FeS in P63/mmc by PET-OMat-S (machine-learned potential) → volume of the conventional unit cell 48.89 Å³, number of atoms in the cell 4
trigonal Ta$_3$MoAl$_2$C$_2$ in P3m1, No. 156 by PBEsol → volume of the conventional unit cell 110.9 Å³, number of atoms in the cell 8, volume per atom 13.86 Å³
cubic Sr$_3$Cd$_3$Sb$_4$ in I$\bar{4}$3d, No. 220 by r2SCAN+rVV10 → volume of the conventional unit cell (40 atoms) 1176 Å³, volume per atom 29.39 Å³
rhombohedral IrAl$_3$ in R$\bar{3}$m, No. 166 by PBEsol → volume of the conventional unit cell (hexagonal axes) 181.2 Å³, number of atoms in the cell 12